Calculated properties

1. Ia-3 Lu2O3(110) on Pm-3m FeCo(110): r²SCAN+rVV10 (remark: this method missed its lab check) out-of-plane electronic dielectric constant of the film 3.93